Sc-Zr-Au-Zn compound ScZrAu2Zn2 (#164) / r²SCAN / quadrupole coupling size (Zr) 7.16 MHz / highest NQR line (Zr) 2.15 MHz / field gradient Vzz (Zn) 9.48 ×10²¹ V/m² / field gradient's asymmetry (Zn) 0.00 / quadrupole coupling size (Zn) 28.0 MHz / highest NQR line (Zn) 8.39 MHz
Fr3CmSb2O6 (#164) / r²SCAN / net moment 0.00 μB per formula unit
Pt5S3Se6Te (#156), Li_i^×, periodic cell with 45 atoms / HSE06+D3(BJ) / density of states within about 0.4 eV of the Fermi level 0.227 states/eV per atom
AgBiSnS3 (silver bismuth tin sulfide) (#11) / r²SCAN+rVV10 / highest phonon frequency 281 cm-1 / mean phonon frequency 132 cm-1 / Debye temperature of the mean phonon frequency 253 K / widest phonon gap 0 cm-1 / zero point energy 24.5 meV/atom / isochoric specific heat at 298 K 0.269 J/(g K)
Zr-Co-Rh compound Zr3CoRh2 (#65) / r²SCAN / largest spin moment within a sphere 1.67 μB
hexagonal gallium(II) telluride / r²SCAN+SOC (remark: The undoped crystal's own electrons and holes change the coefficient by 10 μV/K or more up to 10¹⁸ per cm³ at 600 K and up to 10¹⁹ at 900 K, and the second set's often at heavier doping and lower temperature too. Those values hang on the gap, and on giving electrons and holes the same relaxation time. r2SCAN usually makes a gap too narrow. HSE06 gives these bands a gap of 0.78 eV) / undoped Seebeck coefficient with scattering by density of states (300 K) 339 μV/K / undoped Seebeck coefficient with scattering by density of states (600 K) 130 μV/K / undoped Seebeck coefficient with scattering by density of states (900 K) 60 μV/K
LiFeSe4O10 (#30) / r²SCAN+U and HSE06 / largest shear thickness coupling k2 0.1 % / largest clamped film e31f 0.16 C/m² / largest harvesting figure 0.27 GPa
V5Rh6Si (vanadium rhodium silicide) (#71) / r²SCAN / mean Bader charge (V) 1.06 e / mean Bader charge (Rh) -1.00 e / mean Bader charge (Si) 0.69 e
Ir-Cu-Zn compound Ir2CuZn (#12) / r²SCAN / plasma frequency 5.42 eV / rms Fermi velocity 4.16 ×10⁵ m/s / resistivity times mean free path 8.61 ×10⁻¹⁶ Ω m² / lowest plasma frequency 3.58 eV / highest plasma frequency 6.31 eV / resistivity times mean free path along best axis 7.27 ×10⁻¹⁶ Ω m²
LaAgSi (lanthanum silver silicide) (#109), under biaxial strain of -1.2% in the (001) plane / r²SCAN / lattice constant a 4.271 Å / lattice constant c 15.44 Å / density 6.479 g/cm³ / mean distance to the nearest neighbour 2.758 Å / shortest distance from La to its first shell of neighbours 3.268 Å / longest distance from La to its first shell of neighbours 3.375 Å
Zr3Si3N8 (#146), O_N (next to 3 Zr), site fraction 1/16 / PBEsol / calculated widest gap near the Fermi level 2.451 eV / calculated gap between filled and empty levels 0.000 eV
Ac2MoSbO8 (#2) / r²SCAN+U / energy above hull 79 meV/atom / density 6.88 g/cm³ / formation energy with spin-orbit coupling -2.695 eV/atom